Compound & Symmetry & Case & Theory & Surface electron affinity (EA) [eV] \\
\hline
K$_2$MgGeS$_4$(100) slab & I$\bar{4}$2m, no. 121 & 7.6 Å slab & DFT-HSE06 & 2.80 \\
C$_{20}$H$_{28}$N$_8$Na$_2$NiO$_6$(012) slab & P$\bar{1}$, no. 2 & top layer H (out of 3 H), then NH (out of CNH), C (out of C$_2$NH$_2$), CH, CNH$_2$ (out of C$_2$NH$_2$), OH, C (out of CNH), C$_2$O, 2 H (out of 3 H) and Na, from the bulk band edges & r2SCAN+rVV10 & 2.74 \\
SrHN & Pnma & (010) surface, 9.7 Å film & SG4 & 1.51 \\
Ag$_2$BeSnSe$_4$(102) slab & I$\bar{4}$, no. 82 & top layer Se, then Ag$_2$BeSnSe$_2$, from the bulk band edges & DFT-HSE06 & 4.65 \\
Cu$_2$InAlSe$_3$S(010) slab & P1, no. 1 & top layer Se, then In, from the bulk band edges & DFT-HSE06 & 4.21 \\
WMoSSe$_3$ & P2$_1$/m, no. 11 & sheet, 4L & TM & 3.81 \\
Zn$_3$InGaO$_6$(11$\bar{2}$0) slab & R3m, no. 160 & top layer Zn$_3$InGaO$_6$, then Zn$_3$InGaO$_6$, from the bulk band edges & DFT-r2SCAN & 4.47 \\
PtGaS(100) slab & P2$_1$, no. 4 & 11.0 Å slab & HISS & 4.92 \\